r2SCAN predicts that ZnMo2O4 (space group No. 46) has a unit cell volume (Z = 4) of 306.6 Å³.
r2SCAN predicts that La6Al3Ga2Ge (space group No. 5) has a volume of the conventional unit cell of 685.8 Å³ and a number of formula units Z of 2.
r2SCAN+rVV10 gives YGaSe3 (space group No. 160) a unit cell volume (hexagonal axes, Z = 3) of 394.9 Å³.
vdW-DF gives In3PAsSb (space group No. 8) a cell volume V (Z = 4) of 781.3 Å³.
vdW-DF-cx predicts that Ga4SnSb2Se (space group No. 121) has a volume of the conventional unit cell (16 atoms) of 445.8 Å³.
MACE-MPA-0 (machine-learned potential) gives LaLuO3 (space group P3m1) a volume of the unit cell of 218.4 Å³ and a number of atoms in the cell of 15.
PET-OMat-S (machine-learned potential) gives K2Te (potassium telluride) (space group No. 194) a cell volume of 234.3 Å³ and a number of formula units Z of 2.
TPSS gives ZrHfN2 (space group No. 187) a cell volume of 47.44 Å³ and a number of formula units Z of 1.
r2SCAN+rVV10 gives La2MgTe4 (space group No. 122) a volume of the unit cell of 879.2 Å³ and a number of formula units Z of 4.
PBEsol gives YScTa2N4O2 (space group Cm) a unit-cell volume (20 atoms) of 237.6 Å³.
r2SCAN+D3(BJ) predicts that CS2 (carbon disulfide) (space group No. 62) has a conventional cell volume (12 atoms) of 311.5 Å³ and a volume per atom of 25.96 Å³.
MACE-MPA-0 (machine-learned potential) predicts that Mo3V (space group No. 63) has a volume of the conventional unit cell of 243.4 Å³ and a number of atoms in the cell of 16.
r2SCANh predicts that Sr4Ag6HgCd(AsO4)6 (space group No. 2) has a unit cell volume of 611.5 Å³, a number of formula units Z of 1 and a volume per atom of 14.56 Å³.
LDA predicts that AuSb (space group No. 63) (remark: doubtful: it relaxed to a cell whose proportions differ from the given one's by over 8%) has a volume of the conventional unit cell (Z = 4) of 183.2 Å³.
PBEsol gives Zr2S (space group No. 194) a unit-cell volume of 118.4 Å³ and a number of atoms in the cell of 6.
r2SCAN+U gives Fe7Tc(PO4)8 (space group Pm) a unit-cell volume (Z = 1) of 553.0 Å³ and a volume per atom of 11.52 Å³.